Simulation summary

[PBEsol] Ge2SnSiO8 [P1, #1]: cell volume (12 atoms) = 205.7 Å³
[r²SCAN] BaSrHfS4 (barium strontium hafnium sulfide) [Cmmm, #65]: unit cell volume (Z = 4) = 748.9 Å³
[PBEsol] wurtzite cuprous chloride [P63mc, #186]: volume of the conventional unit cell (4 atoms) = 74.88 Å³
[SevenNet-l3i5 (machine-learned potential)] Nb2IrCo3 intermetallic [R-3m, #166]: cell volume V (hexagonal axes, Z = 3) = 246.4 Å³
[PBE] TiW2NiGe8 (titanium tungsten nickel germanide) [Pm, #6]: unit cell volume = 195.6 Å³, number of formula units Z = 1
[r²SCAN] LiPaPt2P2 (lithium protactinium platinum phosphide) [P-3m1, #164]: cell volume (6 atoms) = 101.9 Å³, volume per atom = 16.99 Å³
[TM] RuPt [Pm-3m]: conventional cell volume = 29.25 Å³, number of atoms in the cell = 2
[r²SCAN] ZrNb2WN4 (zirconium niobium tungsten nitride) [P3m1, #156]: cell volume V = 86.53 Å³, number of formula units Z = 1, volume per atom = 10.82 Å³
[HSE06] SrPdAs (strontium palladium arsenide) [I41md, #109]: conventional cell volume (12 atoms) = 280.5 Å³, volume per atom = 23.38 Å³
[r²SCAN] cubic perovskite barium tin oxide: unit-cell volume = 70.50 Å³, number of atoms in the cell = 5
[r²SCAN] Tl3Sb (thallium antimonide) [I4/mmm, #139]: cell volume V = 244.0 Å³, number of formula units Z = 2, volume per atom = 30.50 Å³
[PET-OMat-S (machine-learned potential)] ScSbFe2O6 [R3, #146] (remark: not the ground state): unit cell volume (hexagonal axes) = 352.0 Å³, number of atoms in the cell = 30
[PET-OMat-S (machine-learned potential)] Li6VBr2Cl6 [Fm-3m]: volume of the conventional unit cell (60 atoms) = 1174 Å³
[EAM (force field)] β′-Cu4Ti: cell volume = 129.4 Å³, number of formula units Z = 2, volume per atom = 12.94 Å³
[PET-OMat-S (machine-learned potential)] Sc2CrF8 (scandium chromium fluoride) [C2/m, #12]: cell volume V (22 atoms) = 294.5 Å³
[r²SCAN] half-Heusler PdScSb: volume of the unit cell = 255.7 Å³, number of formula units Z = 4